crystal, space group, system, functional, remark, result, experiment
Cu2K3Br2Cl5, I4/mmm, -, r2SCAN+U+rVV10, -, average QTAIM atomic volume of K 20.6 Å3; average QTAIM atomic volume of Cu 10.5 Å3; average QTAIM atomic volume of Br 41.6 Å3; average QTAIM atomic volume of Cl 25.9 Å3, -
AgPr2LiO2Se2, P-4m2, -, r2SCAN, -, electron effective mass for density of states calculations 0.32 m0; effective density of states in the conduction band at 300 K 4.5e+18 per cm³; CB1–CB2 separation 0.48 eV; hole mass 0.83 m0; m_h* (DOS) 2.1 m0; effective valence band density of states (300 K) 7.7e+19 per cm³, -
MnLi5N4, Pmmn, -, HSE06, -, computed energy band gap 2.0 eV, -
W3Ta2, R-3m, -, r2SCAN, -, lowest optical phonon frequency at Γ (imaginary shown as negative) 157.1 cm⁻¹, -
La3SbSe6, Cmc21, -, HSE06, -, computed energy band gap 1.7 eV, -
Ga7P3As3Sb, R3m, "+2.4% uniaxial strain along [0001], other dimensions held", r2SCAN, without LO-TO splitting, highest Γ-point phonon frequency 358 cm⁻¹, -
ordered Sr0.5Ca0.5F2, R-3m, -, r2SCAN, -, root-mean-square displacement of Sr along one axis at 0 K 0.039 Å; root-mean-square displacement of Ca along one axis at 0 K 0.048 Å; root-mean-square displacement of F along one axis at 0 K 0.062 Å, -
PtNiBa6, P-31c, -, r2SCAN, -, spontaneous magnetization 0.006 T; spin polarisation at the Fermi level -6 %, -
BiSF, P63/mmc, -, r2SCAN, -, mean net atomic charge of Bi from Bader analysis 1.73 e; mean net atomic charge of S from Bader analysis -0.95 e; mean net atomic charge of F from Bader analysis -0.78 e, -
Pd3Al, Pm-3m, -, RPA@r2SCAN, -, ΔE_f -0.6 eV atom⁻¹, -
GaH2(BH4), C2/c, -, r2SCAN+rVV10 and r2SCAN, -, Froehlich coupling parameter of the electron polaron 4.08; conduction-band polaron binding energy 175 meV; effective mass of the electron polaron 2.0 m0; Fröhlich coupling constant α for holes 5.99; averaged LO-phonon energy E_LO 41 meV, -
In3Sb5O12, I-43m, -, r2SCAN shifted to the HSE06 gap, -, threshold energy for direct absorption of 10 per micrometer 3.95 eV; α_direct at λ = 589 nm 0.00 per μm; maximum theoretical PV efficiency for a 0.5-micrometer-thick absorber (direct absorption only) 0.9 %, -
Al2Ir, Fm-3m, -, PBEsol, -, atomic volume 17 A^3/atom, -
MgSiO3, R32, at 4 GPa, r2SCAN, -, "lowest optical phonon frequency at Γ (imaginary shown as negative) 243.1 cm⁻¹; Tr(κ_L)/3 at 300 K 21.97 W/mK; phonon thermal conductivity κ_ph in the plane normal to c at 300 K 19.77 W/mK; κ_L,c(300 K) 26.35 W/mK; average κ_L at 300 K (isotopically pure) 22.27 W/mK", "MgSiO3 (enstatite, Pbca) at ambient pressure: thermal conductivity = 4.5 W/(m K) (298 K, average of literature measurements, mostly 20-35 C), thermal conductivity = 4.34 W/(m K) (293 K)"
ReCr2O6, P42/mnm, -, r2SCAN+SOC, -, net spin magnetization 0.88 T, -
PbGeSi4N8, Pm, -, GFN1-xTB (tight binding), without LO-TO splitting, highest Γ-point phonon frequency 956 cm⁻¹, -
Al3B4N7, R3m, -, PBEsol, -, "elastic constant C13 99.25 GPa; elastic constant C33 720.4 GPa; elastic constant C44 128.1 GPa; ν_H 0.249; theoretical Vickers hardness (H_v, empirical model) 24.31 GPa; longitudinal sound velocity v_l (polycrystalline) 11.97 km/s", -
PdCo, R-3m, -, r2SCAN, -, ε_2 at 3 eV excluding the intraband (Drude) term 11; ε_2 at 5 eV excluding the intraband (Drude) term 5.1, -
Ca5Pd2Ga, I4/mcm, -, r2SCAN, -, bulk elastic modulus 39 GPa, -
TiAlSr2S5, Cmc21, -, r2SCAN, -, electron effective mass for density of states calculations 11 m0; effective density of states in the conduction band at 300 K 9.3e+20 per cm³; energy difference from the first conduction band to the next with the same spin 0.21 eV; hole mass 14 m0; m_h* (DOS) 15 m0; effective valence band density of states (300 K) 1.5e+21 per cm³, -
W3Se2S4, P-6m2, -, r2SCAN and r2SCAN+rVV10, -, static dielectric constant ε_0 11, -
ZrS2, P63/mmc, -, r2SCAN+rVV10, -, ΔE_f -1.8 eV atom⁻¹, ZrS2 (P-3m1): formation enthalpy = -135.3 kcal/mol (298 K)
Mg3Cd2STe4, R3m, -, PET-MAD-S 1.6+D3(BJ) (machine-learned potential), -, lowest optical phonon frequency at Γ (imaginary shown as negative) 22.24 cm⁻¹, -
C24H22Cl2N4O6, P-1, -, r2SCAN+rVV10, -, "m*_h,a 3.1 m0", -